Calculated properties

Within LDA, fcc Ca [Fm-3m] (-1.5% uniaxial strain along [111]) is found to have a DOS within ~0.2 eV of EF of 1.181 states/eV per atom, a Fermi-surface average of vF of 2.917 10⁵ m/s, a Drude plasma energy ħω_p averaged over directions of 3.143 eV, a free-carrier plasma energy in the ab plane of 3.227 eV, an intraband plasma frequency ωp (E ∥ c) of 2.969 eV and a ρ0λ averaged over transport directions of 15.57 10⁻¹⁶ Ω m².
A (110) film of WIr (about 8 Å thick ({100} on the underlying cubic axes), with Pt for the outermost Ir) was studied in HSE06, where its DOS within ~0.2 eV of EF equals 0.428 states/eV per atom.
Within WC, Mo1 N4 Ta2 W1 [Pmm2] is found to have a DOS within ~0.2 eV of EF of 0.392 states/eV per atom.
Within HSE06, a (101)-oriented film of Ag1 Mg1 Sc4 (about 13 Å thick, with Zr for the outermost Sc) is found to have a DOS within ~0.2 eV of EF of 0.786 states/eV per atom.
Within HSE06, Sc2 Se1 Te1 [P-6m2] is found to have a DOS within ~0.2 eV of EF of 0.471 states/eV per atom and a Fermi-surface average of vF of 3.474 10⁵ m/s.
Within PBEsol, a (11-20)-oriented Co1 Cu1 Ge2 Hf2 surface [P3m1] (8.1 Å film) is found to have a DOS within ~0.2 eV of EF of 0.616 states/eV per atom.
Cr8 Ru1 [I4/mmm] (-1.5% biaxial strain in the (001) plane) was studied in r²SCAN, where its DOS within ~0.2 eV of EF equals 0.875 states/eV per atom, its strain energy per atom equals 9.747 meV per atom and its direction-averaged in-plane stress σip (positive for tension) equals -9.358 GPa.
Within r²SCAN, As3 Ba2 Fe2 P1 Rh2 [C2] (at 4.5 GPa) is found to have a DOS within ~0.2 eV of EF of 0.444 states/eV per atom.
Ca1 Ni1 Sn1 [P4/nmm] (+2% uniaxial strain along [001], other dimensions held) was studied in HLE17, where its DOS within ~0.2 eV of EF equals 0.736 states/eV per atom.
Ag1 Al3 Ca1 Ge2 La2 [Amm2] was studied in MS-PBEl, where its DOS within ~0.2 eV of EF equals 0.437 states/eV per atom.
Within PBEsol, F2 O1 Sb2 Sr2 Ti2 [I4/mmm] is found to have a DOS within ~0.2 eV of EF of 0.404 states/eV per atom.
Sr2Pd2SiGe5 [Amm2] was studied in PBEsol, where its DOS within ~0.2 eV of EF equals 0.348 states/eV per atom.
Within PBEsol, AlB2-type VB2 [P6/mmm] (+1.5% shear strain between [0001] and [1-100]) is found to have a DOS within ~0.2 eV of EF of 0.396 states/eV per atom, a Fermi-surface average of vF of 5.006 10⁵ m/s, a strain energy per atom of 1.300 meV per atom and a σ_shear of 3.633 GPa.
S2 Se2 Ta1 W1 [Cm] was studied in HSE06+D3(BJ), where its DOS within ~0.2 eV of EF equals 0.310 states/eV per atom.
Within LDA, Nb1 Si2 Ti3 [Fmm2] (on the lattice of ZrTi3Si2) is found to have a DOS within ~0.2 eV of EF of 0.624 states/eV per atom.
a (001)-oriented As2 Ni4 Y1 surface [P42/mnm] (3.7 Å film) was studied in SOGGA, where its DOS within ~0.2 eV of EF equals 0.867 states/eV per atom.